an independent-particle absorption spectrum (r2SCAN+rVV10, shifted to HSE06's gap) gives Tl4RaSe7 in #31 a zero-frequency birefringence at the independent-particle level of 0.692, a spread of the absorption onset energy E_onset between polarisations of 0.54 eV, an index of refraction n(λ → ∞) at the independent-particle level of 3.19, an ion-clamped dielectric constant within the independent-particle approximation (IPA) of 10.15, a photovoltaic efficiency limit for an absorber thickness of 50 nm of 17.0 % and a calculated optical absorption edge minus bandgap of 0.19 eV.

r2SCAN with independent particles and HSE06's gap, at long wavelengths gives Au2(SeO3)2(SeO4) in #36 a zero-frequency birefringence at the independent-particle level of 0.216 and an index of refraction n(λ → ∞) at the independent-particle level of 2.02.

r2SCAN with independent particles and HSE06's gap, at long wavelengths gives KSbS2 in C2/c a zero-frequency birefringence at the independent-particle level of 0.507 and an index of refraction n(λ → ∞) at the independent-particle level of 2.47.